Simulation summary

According to DFT (PBE), the (110) surface of InTiF4 [P-43m] (7.3 Å film) has a maximum spin magnetic moment on a single atom of 0.632 μ_B.

According to r2SCAN meta-GGA, CsFeS₂O₈ [P3̄m1] has a maximum spin magnetic moment on a single atom of 4.210 μ_B.